Simulation summary

Formula, Space group, Method, Result
tetragonal AgAu₇Al₂, "I4/mmm, No. 139", r2SCAN meta-GGA, shear modulus G 20.8 GPa; modulus of elasticity 59.2 GPa; Poisson's ratio (μ) 0.42; ρ_calc 14.2 g cm⁻³; bulk modulus B 125 GPa; Ranganathan–Ostoja-Starzewski anisotropy index 1.5
BiCdNpO6, P-31c, r2SCAN shifted to the HSE06 gap with spin–orbit coupling, calculated optical absorption onset relative to Eg 0.01 eV; threshold energy for direct absorption of 10 per micrometer 2.94 eV; direct absorption coefficient at 589 nm 6.1 per μm; photovoltaic efficiency limit of a 0.5 μm film from direct optical transitions 25.4 %
triclinic RuSi₄P₄, "P1, No. 1", r2SCAN meta-GGA, wavenumber of the lowest-lying optical phonon at the Brillouin zone centre (negative if imaginary) 202.4 cm⁻¹
tetragonal Li₆NiOF₆, "I4/mmm, No. 139", PBE+U, magnetic moment per atom 0.00 μB/atom